Q: What does r2SCAN+rVV10 shifted to the HSE06 gap give for Ge3As2P (C2/m, no. 12)?
A: The refractive index along a* (λ = 589 nm) is 3.81, the index of refraction for b-polarized light (589 nm) is 4.12 and the index of refraction along c at a wavelength of 589 nm is 4.29.

Q: What does r2SCAN+rVV10 with HSE06 band edges give for Li on Sr's site in SrZn2Sb2 (P-3m1) (in the growth that favours it most)?
A: The formation energy ΔEf with the Fermi level at the center of the bandgap is 0.19 eV.

Q: What does HSE06 give for Mg3Zn4Te7 (R3m, no. 160)?
A: The V/N is 31.0 Å³/atom.

Q: What does HSE06 give for Cd3HgZn2Te6 (P3m1, no. 156)?
A: The theoretical electronic band gap is 1.07 eV.

Q: What does r2SCAN give for RhPt2 (Cmcm, no. 63)?
A: The L* is 90, the CIELAB a* is 0.00, the CIELAB b* is 2 and the metric chroma C*ab is 2.

Task: estimate the HSE06 + SOC result for holes in the valence band of Sr(AsF6)F (P-1, no. 2).
Answer: Seebeck coefficient at 600 K and a carrier concentration of 1e+18 cm⁻³ 736 μV/K, Seebeck coefficient at 600 K and a carrier concentration of 1e+19 cm⁻³ 537 μV/K, Seebeck coefficient at 600 K and a carrier concentration of 1e+20 cm⁻³ 338 μV/K and Seebeck coefficient at 600 K and a carrier concentration of 1e+21 cm⁻³ 136 μV/K

Q: What does HSE06 give for SrMo2O7 (P21/c, no. 14) (temperature: 300)?
A: The lattice contribution to the thermal conductivity at 300 K, maximum over all directions (Boltzmann transport, HSE06) is 0.78 W m⁻¹ K⁻¹, the mean lattice contribution to the thermal conductivity at 300 K with all elements monoisotopic (Boltzmann equation, HSE06) is 0.66 W m⁻¹ K⁻¹, the relative contribution of four-phonon processes to the scattering of heat-carrying modes at 300 K, from the Boltzmann transport equation with HSE06 is 32.1 %, the thermal-conductivity-weighted median phonon mean free path at 300 K from HSE06 BTE calculations is 3.4 nm, the κL along a at 300 K (HSE06, BTE) is 0.75 W m⁻¹ K⁻¹ and the HSE06-BTE κl ∥ b at 300 K is 0.58 W m⁻¹ K⁻¹.

Task: estimate the r2SCAN with HSE06 band edges result for a Ni vacancy (VNi) in Ni2Sc2O7 (Fd-3m, no. 227) (chemical potentials set by the host's decomposition products).
Answer: formation energy (charge -4, Fermi level at VBM) 12.57 eV

Task: estimate the r2SCAN result for KZnScS3 (Cmcm, no. 63).
Answer: me* 1.10 m_0

Q: What does r2SCAN give for a random solid solution of LaCuRhSi2 (I4/mmm, no. 139)?
A: The formation enthalpy is -0.83 eV per atom.

Task: estimate the r2SCAN result for Na3B7O12 (P-1, no. 2).
Answer: C24 -16.3 GPa, C25 2.4 GPa, C26 -4.2 GPa, C34 -14.5 GPa, C35 7.3 GPa and C36 2.2 GPa

Q: What does r2SCAN give for Au-site Ga (GaAu) (13-fold site) in Ni3Au4 (I4/mmm, no. 139) (1 out of 20)?
A: The mean density of states in a window of roughly ±0.4 eV centred on EF is 0.879 states/eV per atom, the total spin moment per cell is 4.728 Bohr magnetons and the largest local spin magnetic moment μ_spin is 0.685 Bohr magnetons.

Q: What does r2SCAN give for Mg2RhSi (P63/mmc, no. 194)?
A: The position of the reflectivity dip is 650 nm and the dip reflectivity R_dip is 51 %.

Task: estimate the r2SCAN and r2SCAN+rVV10 result for IOF3 (P212121).
Answer: largest linear electro-optic coefficient 2.43 pm/V, largest product of the cubed refractive index and the Pockels coefficient 12.3 pm/V and maximum electro-optic figure of merit n³r/ε (ε along the field) 2.09 pm/V

Task: estimate the r2SCAN+rVV10 result for Pnma PtSi(100) on F-43m CdSe(110) (remark: this method failed a lab check: work of separation).
Answer: interfacial work of separation 1.44 J/m²

Q: What does r2SCAN+U+rVV10 give for GaV2O4 (P2/c)?
A: The V/N is 10.6 Å³/atom.

Q: What does r2SCAN + SOC give for BaZn(SeO3)2 (P21/c, no. 14)?
A: The valence-band spin splitting is 0.00 meV, the coefficient α of the SOC-induced valence-band spin splitting is 0.00 eV Å, the magnitude of the conduction-band spin splitting is 0.00 meV and the k-linear conduction-band spin-splitting coefficient is 0.00 eV Å.

Task: estimate the r2SCAN+rVV10 result for Sr6BiSb2P (P21/c, no. 14).
Answer: average atomic basin volume of strontium from Bader analysis 23.9 Å^3, average atomic basin volume of bismuth from Bader analysis 63.6 Å^3, average atomic basin volume of antimony from Bader analysis 68.2 Å^3 and average atomic basin volume of phosphorus from Bader analysis 47.0 Å^3

Task: estimate the r2SCAN result for Am2Hf2O7 (Fd-3m, no. 227).
Answer: me* 9.20 m_0

Q: What does r2SCAN give for Au4Zn3 (I4/mmm, no. 139)?
A: The volume-normalized absorption cross section of a small nanosphere in water (400–700 nm) is 23 μm²/μm³ and the volume-normalized absorption cross section of a small nanosphere in water (700–1350 nm) is 1.6 μm²/μm³.

Q: What does r2SCAN give for Sc3HfCo4 (Pmmm, no. 47)?
A: The d(log moment)/d(log volume) is 1.93 and the inverse volume compressibility is 116 GPa.

Task: estimate the r2SCAN + SOC result for electrons in CuAuIn2Se4 (I-42m) (remark: The undoped crystal's own electrons and holes change the coefficient by 10 μV/K or more up to 10¹⁸ per cm³ at 300 K, up to 10¹⁹ at 600 K and up to 10¹⁹ at 900 K, and the second set's often at heavier doping and lower temperature too. Those values hang on the gap, and on giving electrons and holes the same relaxation time. r2SCAN usually makes a gap too narrow. HSE06 gives these bands a gap of 0.22 eV).
Answer: maximum power factor divided by relaxation time at 300 K 1.1 ×10¹⁰ W/(m K² s), maximum power factor divided by relaxation time at 600 K 5.4 ×10¹⁰ W/(m K² s) and maximum power factor divided by relaxation time at 900 K 13 ×10¹⁰ W/(m K² s)

Q: What does r2SCAN+U give for Li3Fe3O8 (C2/m)?
A: The V/N is 9.8 Å³/atom.

Q: What does r2SCAN+rVV10 give for Na(NH3)2NH2 (C2221, no. 20)?
A: The N 2p electron count per atom (filled states) is 4.4, the DOS-weighted average of E − E_VBM over occupied N 2p states is -4.33 eV, the H 1s electron count per atom (filled states) is 0.5 and the DOS-weighted average of E − E_VBM over occupied H 1s states is -6.71 eV.